DFT results

MACE-MPA-0 (machine-learned potential) run on PtGe (space group P213) finished: conventional cell volume = 132.7 Å³, number of atoms in the cell = 8
N12 run on YTiAl4 (space group F-43m) finished: conventional cell volume = 429.1 Å³, number of formula units Z = 4, volume per atom = 17.88 Å³
r2SCAN run on CaMgSn (space group F-43m) finished: conventional cell volume = 362.9 Å³, number of atoms in the cell = 12
MACE-MPA-0 (machine-learned potential) run on SrCuSb (space group P63/mmc) finished: conventional cell volume = 158.1 Å³, number of atoms in the cell = 6, volume per atom = 26.34 Å³
PET-MAD-S 1.6 (machine-learned potential) run on PbSiGe2 (space group Amm2) finished: conventional cell volume = 422.9 Å³, number of atoms in the cell = 16
r2SCAN run on Ca5Cu2Zn (space group I4/mcm) finished: conventional cell volume = 886.7 Å³, number of formula units Z = 4
PET-OMat-S (machine-learned potential) run on MgWRh2 (space group P4/mmm) finished: conventional cell volume (Z = 1) = 60.36 Å³, volume per atom = 15.09 Å³
PBEsol run on InGaSb2 (space group F-43m) finished: conventional cell volume = 2023 Å³, number of atoms in the cell = 64, volume per atom = 31.61 Å³
rigid-ion Morse (force field) run on SnSi3O8 (space group Immm) finished: conventional cell volume = 222.0 Å³, number of formula units Z = 2
RPBE run on body-centered cubic W finished: conventional cell volume = 32.65 Å³, number of atoms in the cell = 2
MACE-MPA-0 (machine-learned potential) run on Ti3VN4 (space group Cmmm) finished: conventional cell volume = 147.7 Å³, number of atoms in the cell = 16
r²SCAN+D3(BJ) run on LaY2F3At6 (space group Cm) finished: conventional cell volume (24 atoms) = 740.7 Å³
r²SCAN+U run on NaMnMoO5 (space group Cm) finished: conventional cell volume = 881.3 Å³, number of atoms in the cell = 64
r2SCAN run on HfMnSiH (space group P4/nmm) finished: conventional cell volume = 94.48 Å³, number of atoms in the cell = 8
PET-OMat-S (machine-learned potential) run on NaS (space group F-43m) finished: conventional cell volume = 258.2 Å³, number of atoms in the cell = 8
r2SCAN run on Sc2ZnAl2 (space group C2/m) finished: conventional cell volume (Z = 4) = 382.0 Å³